Simulation summary

* CaGe4O9 in C2, Va_{Ge}⁰, site 4c at 0.22 0.29 0.32, Ge-rich: r2SCAN change of net moment 0.0 μB
* La3Mn2Sb3O14 in R-3m, Va_{La}⁰, La-rich: r2SCAN+U change of net moment 3 μB
* BaTiV2O8 in P-3m1, Va_{Ba}⁰, Ba-rich: r2SCAN change of net moment 0.0 μB
* Zn2SiO4 in I-42d, Va_{Si}⁰, Si-rich: r2SCAN change of net moment 0.0 μB
* Sr6ZrO8 in Fm-3m, Va_{Zr}⁰, Zr-rich: r2SCAN change of net moment 0.0 μB
* CaHfO3 in R-3, neutral Ca vacancy, Ca-rich: r2SCAN change of net moment 0.0 μB
* KCr(SO4)2 in P-3, neutral Cr vacancy, Cr-rich: r2SCAN+U change of net moment -6 μB
* hematite (Fe2O3), Va_{O}⁰, O-rich: r2SCAN+U change of net moment 0.0 μB
* Mn2(PO4)Cl in Pna21, neutral O vacancy, site 4a at 0.23 0.04 0.35, O-rich: r2SCAN+U change of net moment 0.0 μB
* Hf3ZrO8 in P-1, neutral Hf vacancy, site 2i at 0.22 0.21 0.48, Hf-rich: r2SCAN change of net moment 0.0 μB
* Ba5Mo2O10 in Cc, Va_{Ba}⁰, site 4a at 0.01 0.32 0.88, Ba-rich: r2SCAN+U change of net moment 0.0 μB
* 1T-VCl2, Va_{Cl}⁰, Cl-rich: r2SCAN+U+rVV10 change of net moment 1 μB
* orthorhombic YFeO3, Va_{O}⁰, site 8d at 0.2 0.56 0.69, O-rich: r2SCAN+U change of net moment 0.0 μB